{"compound": "AlTe", "space_group": "R3m", "method": "r²SCAN+rVV10 and r²SCAN", "average LO phonon energy [meV]": 36}
{"compound": "Bi2P4O13", "space_group": "C2/c", "system": "Cl_{O}, site 8f at 0.11 0.49 0.39", "method": "r²SCAN with HSE06 band edges", "remark": "further charges may be stable", "transition level ε(+/−) measured from the VBM [eV]": 3.74, "transition level ε(+/−) measured down from the CBM [eV]": 2.60}